Simulation summary

1. RbOH·3H<sub>2</sub>O (P2<sub>1</sub>/c): r²SCAN+rVV10 average Bader volume of Rb 27.4 Å^3, average Bader volume of O 18.8 Å^3, average Bader volume of H 1.7 Å^3
2. Ba<sub>3</sub>PbO<sub>5</sub> (P-43m): r²SCAN (remark: doubtful: the cell is unstable against strain in DFT) elastic stiffness constant C<sub>11</sub> 76.44 GPa, elastic stiffness constant C<sub>12</sub> 62.49 GPa, elastic stiffness constant C<sub>44</sub> -1.98 GPa
3. vanadium oxyphosphate (P4/n), W incorporated on the vanadium sublattice (W<sub>V</sub>): HSE (remark: further charges may be stable) (0/+) CTL above the VBM 1.72 eV, (0/+) CTL below the CBM 1.39 eV
4. Ba<sub>3</sub>Sn<sub>2</sub>S<sub>7</sub> (P2<sub>1</sub>/c): HSE calculated smallest valence-to-conduction band separation at the same k-point 3.33 eV, calculated E<sub>gap</sub> with SO coupling 3.31 eV
5. MgHg2Te3 (Cc), (010) surface, 20.6 Å film: HSE calculated minimum direct band gap 1.344 eV
6. KH<sub>3</sub>F<sub>4</sub> (R-3c): r²SCAN electron effective mass in the ab plane 0.59 mₑ, electron effective mass along [001] 0.61 mₑ
7. Nb<sub>5</sub>GaSb<sub>2</sub> (I4/mcm), (1 0 0)-oriented surface, terminated by Nb over Sb: r²SCAN electron work function 4.18 eV
8. TaRu (P4/mmm), (101) surface, ending in TaRu over TaRu: r²SCAN E<sub>surf</sub> 2.13 J/m2
9. LiMg<sub>2</sub>AlO<sub>4</sub> (Cmmm): r²SCAN+rVV10 rigidity modulus 130 GPa, Young's modulus 310 GPa
10. AgAl<sub>4</sub> (Immm): r²SCAN ε<sub>1</sub> at 633 nm -28, imaginary permittivity ε″ at 633 nm 27
11. K<sub>2</sub>CaZnP<sub>2</sub> (Ibam): r²SCAN+rVV10 electron effective mass m* 0.37 mₑ
12. Mn<sub>2</sub>CoIr (I-4m2): r²SCAN EFG V<sub>zz</sub> (Co) 1.50 ×10²¹ V/m², EFG asymmetry parameter η at the Co site 0.00, Co NQCC (absolute value) 15.2 MHz, highest nuclear quadrupole resonance frequency of cobalt 3.26 MHz